Computed values

Compound & Symmetry & System & Functional & Remark & Result \\
\hline
Fe2ZrSi & Fm-3m & - & HSE06 & - & calculated electronic band gap 2.10 eV \\
cubic AlGa3P4 & P-43m & P monovacancy, in the growth limit that most favours this defect & r²SCAN with HSE06 band edges & further charges may be stable & formation energy E_f of the defect with charge +3 for a Fermi level at the top of the valence band 1.42 eV; formation energy E_f of the defect with charge +2 for a Fermi level at the top of the valence band 1.68 eV; formation energy E_f of the defect with charge +1 for a Fermi level at the top of the valence band 1.89 eV; formation energy E_f of the defect with charge 0 for a Fermi level at the top of the valence band 3.10 eV; formation energy E_f of the defect with charge -1 for a Fermi level at the top of the valence band 4.37 eV; formation energy E_f of the defect with charge -2 for a Fermi level at the top of the valence band 6.43 eV \\
tetragonal Be4HgS5 & I-4m2 & under uniaxial strain of -3% in the [110] direction & GAM & - & calculated minimum vertical band gap 2.374 eV \\
Gd0.875Ca0.125TiO3 & Pnma & random-alloy phase & HSE06 & - & calculated electronic band gap 1.44 eV \\
orthorhombic TiRb2P2 & Ibam & - & r²SCAN+rVV10 & - & Rb 4p PDOS per atom integrated over occupied states 6.0; occupied Rb 4p band centre relative to the VBM -11.95 eV; Ti 3d PDOS per atom integrated over occupied states 2.7; occupied Ti 3d band centre relative to the VBM -1.95 eV; P 3p PDOS per atom integrated over occupied states 4.3; occupied P 3p band centre relative to the VBM -1.85 eV \\
monoclinic Au5CuGe & C2/c & - & r²SCAN & - & NN Cu–Ge separation 2.47 angstrom; NN Au–Ge separation 2.59 angstrom \\
rhombohedral Al2LiKCl8 & R-3 & - & r²SCAN+rVV10 & - & distance to the convex hull 6 meV per atom; crystal binding energy relative to isolated atoms 3.73 eV per atom; density 2.17 g/cm3 \\
orthorhombic Ni13Tm4C4 & Cmmm & - & r²SCAN & - & average QTAIM charge of Tm 1.65 e; average QTAIM charge of Ni -0.21 e; average QTAIM charge of C -0.98 e \\
tetragonal thorium oxyselenide & P4/nmm & H interstitial, in the growth limit that most favours this defect & r²SCAN with HSE06 band edges & - & defect formation energy with EF halfway between the VBM and CBM 1.89 eV \\
Y6Au5 & Immm & - & r²SCAN & - & NN Y–Au separation 3.02 angstrom \\
orthorhombic InBiBa2S5 & Cmc2_1 & - & r²SCAN+rVV10 and r²SCAN & signs depend on the cell's orientation & piezoelectric constant d15 12.0 pC/N; piezoelectric constant d24 7.2 pC/N; piezoelectric constant d31 0.4 pC/N; piezoelectric constant d32 8.6 pC/N; piezoelectric constant d33 -6.4 pC/N \\
Y4InSi3 & Pmm2 & - & r²SCAN & - & mean interband ε″ (800–2500 nm) 19 \\